crystal, space group, theory, result, measured
Li2MnSiO4, Pnma, r²SCAN+U and HSE06, electronic contribution to the dielectric constant 2.82; ionic contribution to the dielectric constant 3.61; refraction index 1.68; Δn 0.045; sub-gap reflectivity R 0.064; electronic polarizability αe 7.61 Å³ per formula unit, -
zinc manganese iridium oxide (ZnMnIrO6), P-31c, r²SCAN+U and HSE06, electronic contribution to the dielectric constant 9.11; ionic contribution to the dielectric constant 15.3; refraction index 3.02; Δn 0.823; sub-gap reflectivity R 0.252; electronic polarizability αe 16.3 Å³ per formula unit, -
CdVO3Cl, Pnma, HSE06, electronic contribution to the dielectric constant 3.75; refraction index 1.94; Δn 0.083; sub-gap reflectivity R 0.102; electronic polarizability αe 11.3 Å³ per formula unit, -
barium bismuth vanadium oxide (Ba2BiVO6), Cmc21, HSE06, electronic contribution to the dielectric constant 3.46; refraction index 1.86; Δn 0.162; sub-gap reflectivity R 0.090; electronic polarizability αe 20.3 Å³ per formula unit, -
LaPO4, P21/c, r²SCAN0, electronic contribution to the dielectric constant 3.07, -
Sr3SiO5, I4/mcm, r2SCAN, electronic contribution to the dielectric constant 3.26; ionic contribution to the dielectric constant 15.6; refraction index 1.81; Δn 0.002; sub-gap reflectivity R 0.083; electronic polarizability αe 13.1 Å³ per formula unit, "Sr3SiO5 (P4/ncc): refractive index = 1.785 (at 589 nm, least principal value)"
Sr3MgPtO6, R-3c, HSE06, electronic contribution to the dielectric constant 3.94; refraction index 1.99; Δn 0.054; sub-gap reflectivity R 0.109; electronic polarizability αe 17.6 Å³ per formula unit, -
barium yttrium silver sulfide (BaYAgS3), P21/m, HSE06, electronic contribution to the dielectric constant 5.38; refraction index 2.32; Δn 0.125; sub-gap reflectivity R 0.158; electronic polarizability αe 21.2 Å³ per formula unit, -